First-principles data

Calculations on CuSnAlAs2 (Pmmm) with DFT-LDA (remark: doubtful) yield a unit cell volume (Z = 1) of 110.0 Å³ and a volume per atom of 22.00 Å³.

Calculations on InAlSe2 (C2/c) with DFT (PBEsol) yield a unit cell volume (16 atoms) of 401.8 Å³.

With DFT (PBEsol), we obtain for WTi3C4 (R-3m) a unit cell volume (hexagonal axes) of 239.4 Å³ and a number of atoms in the cell of 24.

With DFT (r2SCAN), we obtain for MgThO3 (Pnma) a unit cell volume of 246.0 Å³, a number of formula units Z of 4 and a volume per atom of 12.30 Å³.

Calculations on BaSrCu4O4 (I-4m2) with DFT (r2SCAN) yield a unit cell volume of 312.5 Å³ and a number of formula units Z of 2.

With DFT (r2SCAN), we obtain for AgSn11O24 (P2/m) a unit cell volume of 435.6 Å³ and a number of formula units Z of 1.

Calculations on WMoAgAl5 (P4/mmm) with optB88-vdW yield a unit cell volume (8 atoms) of 125.9 Å³.

Calculations on Cs3BAs2 (C2/c) with DFT (PBEsol) yield a unit cell volume of 901.5 Å³, a number of atoms in the cell of 24 and a volume per atom of 37.56 Å³.

Calculations on TiAl3O6 (R3) with MACE-MPA-0 (machine-learned potential) yield a unit cell volume (hexagonal axes, 30 atoms) of 275.1 Å³.

Calculations on ZrGeO4 (P4/nbm) with DFT (r2SCAN) yield a unit cell volume (Z = 2) of 124.0 Å³.

With PET-OMat-S (machine-learned potential), we obtain for Rb2WCl6 (Fm-3m) a unit cell volume (Z = 4) of 1084 Å³ and a volume per atom of 30.11 Å³.

With PET-OMat-S (machine-learned potential), we obtain for MoNiP (P-62m) a unit cell volume of 111.0 Å³, a number of atoms in the cell of 9 and a volume per atom of 12.34 Å³.